Calculated properties

Within MACE-MPA-0 (machine-learned potential), LuScCu2O2S2 [P4mm] (remark: without LO-TO splitting) is found to have a highest zone-center phonon frequency of 520 cm⁻¹.
MoTi5N6 [P-3m1] was studied in DFT-PBEsol (remark: without LO-TO splitting), where its highest zone-center phonon frequency equals 604 cm⁻¹.
B4NPAs2 [P-4m2] was studied in PET-OMAD-S (machine-learned potential) (remark: without LO-TO splitting), where its highest zone-center phonon frequency equals 818 cm⁻¹.
Hf2MgO5 [Cmcm] was studied in DFT-PBEsol (remark: without LO-TO splitting), where its highest zone-center phonon frequency equals 731 cm⁻¹.
ZrAgSi2O7 [C2] was studied in DFT (r2SCAN) (remark: without LO-TO splitting), where its highest zone-center phonon frequency equals 1084 cm⁻¹.
Within DFT-PBEsol, BaAl2Ti2O8 [P-3] (remark: without LO-TO splitting) is found to have a highest zone-center phonon frequency of 1003 cm⁻¹.
AuGeSiP3 [Cm] was studied in DFT (r2SCAN) (remark: without LO-TO splitting), where its highest zone-center phonon frequency equals 490 cm⁻¹.
Within DFT (r2SCAN), ordered Ba1.5Ca0.5PN3 [P-3m1] (remark: has imaginary modes; without LO-TO splitting) is found to have a highest zone-center phonon frequency of 1086 cm⁻¹.
Ca2PF [Pmmn] was studied in PBEsol+D3 (remark: without LO-TO splitting), where its highest zone-center phonon frequency equals 367 cm⁻¹.
Within MACE-MPA-0 (machine-learned potential), Ti3RuPd4 [P4/mmm] (remark: without LO-TO splitting) is found to have a highest zone-center phonon frequency of 265 cm⁻¹.
Within rVV10, Ti3S2Te4 [P3m1] (at a pressure of 6 GPa) (remark: without LO-TO splitting) is found to have a highest zone-center phonon frequency of 340 cm⁻¹.
BiLuO3 [R-3] was studied in DFT (r2SCAN) (remark: without LO-TO splitting), where its highest zone-center phonon frequency equals 572 cm⁻¹.
CoIrTiGe [I-4m2] was studied in DFT (r2SCAN) (remark: without LO-TO splitting), where its highest zone-center phonon frequency equals 297 cm⁻¹.
Mg3N2 [P63/mmc] was studied in DFT (r2SCAN) (remark: without LO-TO splitting), where its highest zone-center phonon frequency equals 695 cm⁻¹.
Within MACE-MPA-0 (machine-learned potential), AuPdBa2P2 [P-6m2] (at a pressure of 6 GPa) (remark: without LO-TO splitting) is found to have a highest zone-center phonon frequency of 269 cm⁻¹.
AgKO2 [C2/c] was studied in DFT-PBEsol (remark: without LO-TO splitting), where its highest zone-center phonon frequency equals 590 cm⁻¹.
CoCa2O3 [Immm] was studied in hybrid DFT (HSE06) (remark: without LO-TO splitting), where its highest zone-center phonon frequency equals 734 cm⁻¹.
BiSnCu [F-43m] was studied in optB88-vdW (remark: without LO-TO splitting), where its highest zone-center phonon frequency equals 101 cm⁻¹.
Within DFT-PBEsol, Ni2ZrAs2 [P-3m1] (remark: without LO-TO splitting) is found to have a highest zone-center phonon frequency of 290 cm⁻¹.
RhZnCuO4 [Imma] was studied in DFT (r2SCAN) (remark: without LO-TO splitting), where its highest zone-center phonon frequency equals 637 cm⁻¹.
Within HSEsol, Mn2CoZn [P4mm] (remark: without LO-TO splitting) is found to have a highest zone-center phonon frequency of 256 cm⁻¹.
Within rVV10, Bi2SrO4 [C2/m] (remark: without LO-TO splitting) is found to have a highest zone-center phonon frequency of 627 cm⁻¹.
Sn2Ru3Nb2 [R3m] was studied in DFT (r2SCAN) (remark: without LO-TO splitting), where its highest zone-center phonon frequency equals 236 cm⁻¹.
genthelvite (Be3Zn4Si3O12S) was studied in DFT (r2SCAN) (remark: without LO-TO splitting), where its highest zone-center phonon frequency equals 1014 cm⁻¹.